Computed values

Er at the Ga position (ErGa) in Rh2O3(II)-type Ga<sub>2</sub>O<sub>3</sub> was studied in r²SCAN with HSE06 band edges (remark: further charges may be stable), where its number of unpaired spins in the +2 charge state (4f electrons not counted) equals 0.00, its number of unpaired spins in the +1 charge state (4f electrons not counted) equals 1 and its number of unpaired spins in the 0 charge state (4f electrons not counted) equals 0.00.

Within r²SCAN with HSE06 band edges, Zr at the Tm position (ZrTm) in TmLaO<sub>3</sub> in Pnma, #62 is found to have a number of unpaired spins in the +1 charge state (4f electrons not counted) of 0.00, a number of unpaired spins in the 0 charge state (4f electrons not counted) of 1, a number of unpaired spins in the -1 charge state (4f electrons not counted) of 2 and a number of unpaired spins in the -2 charge state (4f electrons not counted) of 1.